ZnHgS2 in Pmc21
functional: PBEsol
mh* (harmonic average over directions): 0.213 m0
VRH shear modulus G: 23.32 GPa
polycrystalline Young's modulus (Hill): 62.81 GPa
VRH Poisson's ratio: 0.346
polycrystalline longitudinal sound velocity: 3.996 km/s

Cd2Mg2CsAs3 in Pmmm
functional: WC
mh* (harmonic average over directions): 0.193 m0
total energy with respect to the P-4m2 structure: 0.30 meV atom⁻¹